formula & space group & case & functional & remark & result \\
\hline
K0.5Na0.5SbO3/La0.5Bi0.5Al0.75In0.25O3 on SrTiO3(001) & - & - & a dielectric-dependent hybrid + spin-orbit coupling & - & VBO (K$_{0.5}$Na$_{0.5}$SbO$_3$ relative to La$_{0.5}$Bi$_{0.5}$Al$_{0.75}$In$_{0.25}$O$_3$) -1.294 eV; theoretical E$_g$(K$_{0.5}$Na$_{0.5}$SbO$_3$) 2.540 eV; theoretical E$_g$(La$_{0.5}$Bi$_{0.5}$Al$_{0.75}$In$_{0.25}$O$_3$) 4.112 eV \\
PtIn6Bi2 & P-62m & - & r2SCAN+rVV10 & - & real part of the dielectric constant at a wavelength of 633 nm -18; Im(ε) at 633 nm 31 \\
VCoSi & P2$_1$/m & - & r2SCAN & - & resistivity–mean free path product along the worst axis 129 ×10⁻¹⁶ Ω m² \\
Hf2Te3 & R-3 & - & r2SCAN+rVV10 & - & V$_{zz}$(Te) -3.46 ×10²¹ V/m²; (V$_{xx}$ − V$_{yy}$)/V$_{zz}$ at the Te site 0.98 \\
C$_{14}$H$_{10}$CuN$_2$O$_8$ & P$\bar{1}$ & - & r2SCAN+rVV10 & - & average spin moment per Cu atom including induced moments 1 μB \\
V$_9$Au$_2$Al & Pmmm & - & r2SCAN & - & mean atoms-in-molecules (AIM) basin volume for V 12.4 Å3; mean atoms-in-molecules (AIM) basin volume for Au 22.8 Å3; mean atoms-in-molecules (AIM) basin volume for Al 15.3 Å3 \\
Hf$_3$V$_8$Sn & P3m1 & - & r2SCAN & - & smallest vanadium–vanadium separation d$_{min}$ 2.54 Å; d$_{NN}$(Hf–V) 2.99 Å; d$_{NN}$(V–Sn) 3.03 Å \\
MnRu3Ga4 & P4/mmm & - & HSE06 & doubtful; without LO-TO splitting & ω$_{max}$(Γ) 246 cm⁻¹ \\
Zr$_3$NiIrAuAl$_3$ & P$\bar{6}$ & - & r2SCAN & - & resistivity–mean free path product along the worst axis 409 ×10⁻¹⁶ Ω m² \\
YMgAlSe$_4$ & Imma & Vac$_{\mathrm{Se}}$ defect, site 8i at 0.24 0.25 1.0 & DD-RSH-CAM & further charges may be stable & (+1/+2) thermodynamic transition level above the valence band edge 1.66 eV; (+1/+2) thermodynamic transition level below the conduction band edge 0.09 eV; (0/+1) thermodynamic transition level above the valence band edge 1.73 eV; (0/+1) thermodynamic transition level below the conduction band edge 0.02 eV \\
Li2CeN2 & P-3m1 & (10-11) surface, 8.0 Å film & HSE06 & - & valence band maximum below the vacuum level 3.81 eV \\
C$_2$H$_8$Cl$_5$Hg$_2$N & P2$_1$/c & - & r2SCAN+rVV10 & - & C11 27.4 GPa; C12 10.3 GPa; C13 10.0 GPa; C22 22.5 GPa; C23 9.8 GPa; C33 18.3 GPa \\
Ba$_2$CrNbS$_6$ & Fm$\bar{3}$m & - & HSE06 & not the ground state & heat of formation -1.49 eV per atom \\
Ag$_2$Al$_2$SSe$_3$ & C2 & - & r2SCAN+rVV10 & - & volume per atom 23.2 Å^3/atom \\
NaPb$_3$PmO$_5$ & Pmna & - & r2SCAN & 4f levels left out & theoretical direct band gap 2.43 eV \\
Pd$_5$InAs & P4/mmm & - & r2SCAN & - & rigidity modulus 59.2 GPa; Young's modulus 158 GPa; Poisson's ratio ν 0.34; density ρ 10.6 g/cm3; bulk modulus under hydrostatic loading 161 GPa; universal anisotropic index 0.35 \\